Ba2B10O17 (P-1), electrons; HSE06+SOC; highest power factor over relaxation time (300 K) 2.2 ×10¹⁰ W/(m K² s)
BiSbF8 (P21/m), conduction-band electrons; r2SCAN+SOC; highest power factor over relaxation time (300 K) 4.3 ×10¹⁰ W/(m K² s); highest power factor over relaxation time (600 K) 11 ×10¹⁰ W/(m K² s); highest power factor over relaxation time (900 K) 18 ×10¹⁰ W/(m K² s)
GaRbCl4 (Pnma), conduction-band electrons; HSE06+SOC; highest power factor over relaxation time (300 K) 3.1 ×10¹⁰ W/(m K² s); highest power factor over relaxation time (600 K) 9.1 ×10¹⁰ W/(m K² s); highest power factor over relaxation time (900 K) 17 ×10¹⁰ W/(m K² s)
HP-clinoenstatite MgSiO3, positive charge carriers (holes); r2SCAN+SOC; highest power factor over relaxation time (300 K) 20 ×10¹⁰ W/(m K² s); highest power factor over relaxation time (600 K) 33 ×10¹⁰ W/(m K² s); highest power factor over relaxation time (900 K) 35 ×10¹⁰ W/(m K² s)
α-BeCl2 (Ibam), conduction-band electrons; HSE06+SOC; highest power factor over relaxation time (with a coefficient of at least 100 microvolt per K, 300 K) 3.5 ×10¹⁰ W/(m K² s); highest power factor over relaxation time (with a coefficient of at least 100 microvolt per K, 600 K) 22 ×10¹⁰ W/(m K² s)
SmRbSe2 (R-3m), positive charge carriers (holes); hybrid DFT (HSE06); highest power factor over relaxation time (300 K) 10 ×10¹⁰ W/(m K² s); highest power factor over relaxation time (600 K) 23 ×10¹⁰ W/(m K² s); highest power factor over relaxation time (900 K) 40 ×10¹⁰ W/(m K² s)
Sn2Be2AsP3 (C2), positive charge carriers (holes); HSE06+SOC; highest power factor over relaxation time (300 K) 8.4 ×10¹⁰ W/(m K² s); highest power factor over relaxation time (600 K) 30 ×10¹⁰ W/(m K² s); highest power factor over relaxation time (900 K) 61 ×10¹⁰ W/(m K² s)
ordered Cd0.75Zn0.25O (Pmn21), conduction-band electrons; r2SCAN+SOC (remark: The undoped crystal's own electrons and holes change the coefficient by 10 μV/K or more up to 10¹⁸ per cm³ at 600 K and up to 10¹⁹ at 900 K, and the second set's often at heavier doping and lower temperature too. Those values hang on the gap, and on giving electrons and holes the same relaxation time. r2SCAN usually makes a gap too narrow. HSE06 gives these bands a gap of 1.29 eV); highest power factor over relaxation time (with a coefficient of at least 100 microvolt per K, 900 K) 6.0 ×10¹⁰ W/(m K² s)
C7H9N2NaO6 (P-1), holes; r2SCAN+SOC (remark: The undoped crystal's own electrons and holes change the coefficient by 10 μV/K or more up to 10¹⁸ per cm³ at 900 K, and the second set's often at heavier doping and lower temperature too. Those values hang on the gap, and on giving electrons and holes the same relaxation time. r2SCAN usually makes a gap too narrow. HSE06 gives these bands a gap of 2.17 eV; The holes are so heavy that they may hop rather than move in bands, which the calculation assumes); highest power factor over relaxation time (300 K) 7.2 ×10¹⁰ W/(m K² s); highest power factor over relaxation time (600 K) 11 ×10¹⁰ W/(m K² s); highest power factor over relaxation time (900 K) 13 ×10¹⁰ W/(m K² s)
MgSrGe (Pnma), conduction-band electrons; r2SCAN+SOC (remark: The undoped crystal's own electrons and holes change the coefficient by 10 μV/K or more up to 10¹⁹ per cm³ at 600 K and up to 10²⁰ at 900 K, and the second set's often at heavier doping and lower temperature too. Those values hang on the gap, and on giving electrons and holes the same relaxation time. r2SCAN usually makes a gap too narrow. HSE06 gives these bands a gap of 0.35 eV); highest power factor over relaxation time (with a coefficient of at least 100 microvolt per K, 300 K) 14 ×10¹⁰ W/(m K² s)
BS2F3 (C2/c), holes; r2SCAN+SOC; highest power factor over relaxation time (300 K) 25 ×10¹⁰ W/(m K² s); highest power factor over relaxation time (600 K) 50 ×10¹⁰ W/(m K² s); highest power factor over relaxation time (900 K) 67 ×10¹⁰ W/(m K² s)
Sc2TeS2 (Immm), positive charge carriers (holes); HSE06+SOC; highest power factor over relaxation time (with a coefficient of at least 100 microvolt per K, 300 K) 3.3 ×10¹⁰ W/(m K² s); highest power factor over relaxation time (with a coefficient of at least 100 microvolt per K, 600 K) 13 ×10¹⁰ W/(m K² s)